Compound & Space group & Theory & Result \\
\hline
LiMgH3 & R3c, No. 161 & PET-MAD-S 1.6+D3(BJ) (machine-learned potential) & unit-cell volume (hexagonal axes) 272.9 Å³; number of atoms in the cell 30 \\
Y3Co4B4N3 & I4/mmm, No. 139 & r²SCAN & unit-cell volume (Z = 2) 301.8 Å³ \\
Ac2GeI2 & R-3m & r²SCAN+rVV10 & unit-cell volume (hexagonal axes) 618.3 Å³; number of formula units Z 3 \\
ordered Hf0.25Zr0.25Ti0.5N & R3m, No. 160 & r²SCAN & unit-cell volume (hexagonal axes) 256.5 Å³; number of atoms in the cell 24 \\
LiRhS2 & P-3m1, No. 164 & GGA-PBEsol & unit-cell volume 61.13 Å³; number of atoms in the cell 4 \\
Am(NO3)(SO4)·3H2O & P21/m, No. 11 & r²SCAN+rVV10 & unit-cell volume (Z = 2) 374.7 Å³; volume per atom 9.860 Å³ \\
HfTiZnIn & P4mm & HSE03 & unit-cell volume 74.26 Å³; number of atoms in the cell 4 \\
ZrIr2Pd & P4/mmm & OFR2 & unit-cell volume 61.66 Å³; number of atoms in the cell 4 \\
RaCd26S27 & Fm-3m, No. 225 & r²SCANh & unit-cell volume 4473 Å³; number of formula units Z 4 \\
Y10CoZn3 & P63/mmc & r²SCAN & unit-cell volume (Z = 2) 740.9 Å³ \\
Ti5Mo4Al & P4/mmm, No. 123 & PET-OMat-S (machine-learned potential) & unit-cell volume 159.8 Å³; number of formula units Z 1 \\
ZrTaAl4 & Imma & MACE-MPA-0 (machine-learned potential) & unit-cell volume 408.3 Å³; number of atoms in the cell 24 \\
In2HfSiO7 & Cm, No. 8 & r²SCAN & unit-cell volume 297.6 Å³; number of atoms in the cell 22; volume per atom 13.53 Å³ \\
Ca2Pd2Bi & C2/c, No. 15 & r²SCAN+SOC & unit-cell volume (Z = 4) 466.9 Å³; volume per atom 23.34 Å³ \\
monoclinic HfO2 & P21/c & SevenNet-0 (machine-learned potential) & unit-cell volume 139.6 Å³; number of atoms in the cell 12 \\
β-LiAsSe2 & - & PBE+D2 & unit-cell volume 331.2 Å³; number of atoms in the cell 16 \\
RbYIn2I6 & R3, No. 146 & r²SCAN+SOC & unit-cell volume (hexagonal axes, Z = 3) 1448 Å³; volume per atom 48.27 Å³ \\
fcc Ni & - & GGA-PBEsol & unit-cell volume (4 atoms) 41.55 Å³ \\
NaCaMgAlSi4O12 & C2, No. 5 & r²SCAN & unit-cell volume 420.0 Å³; number of formula units Z 2 \\
AgTi4 & R-3m, No. 166 & r²SCAN & unit-cell volume (hexagonal axes, Z = 3) 259.6 Å³; volume per atom 17.31 Å³ \\
δ-LiV2O5 & Cmcm, No. 63 & DFT-LDA & unit-cell volume 377.5 Å³; number of formula units Z 4 \\
Sc5AlN6 & Pmmm, No. 47 & HSE & unit-cell volume (12 atoms) 130.0 Å³; volume per atom 10.84 Å³ \\
Cs5K4Au & I4/mmm, No. 139 & r²SCAN & unit-cell volume 1744 Å³; number of formula units Z 2 \\
SrTeO3 & P1, No. 1 & BEEF-vdW & unit-cell volume 185.5 Å³; number of formula units Z 2 \\
CsCl-type GdAl & - & r²SCAN & unit-cell volume 47.76 Å³; number of atoms in the cell 2 \\
BaAl2TiO6 & P4/mmm, No. 123 & GGA-PBEsol & unit-cell volume (10 atoms) 102.1 Å³ \\
Mg2Sc2MnS6 & C2/m, No. 12 & GGA-PBEsol & unit-cell volume 413.0 Å³; number of formula units Z 2 \\
Mn2CrCl6 & Pnnm, No. 58 & r²SCAN & unit-cell volume (Z = 2) 401.8 Å³ \\
BaAgF6 & R-3m, No. 166 & r²SCAN & unit-cell volume (hexagonal axes, Z = 3) 366.7 Å³ \\
Ti3CdC2 & R-3m, No. 166 & r²SCAN & unit-cell volume (hexagonal axes, Z = 3) 240.7 Å³; volume per atom 13.37 Å³ \\
Pd2BeAl & Fm-3m, No. 225 & r²SCAN & unit-cell volume (16 atoms) 205.0 Å³ \\
Ti3NbSi2 & Fmm2 & r²SCAN & unit-cell volume 374.9 Å³; number of formula units Z 4; volume per atom 15.62 Å³ \\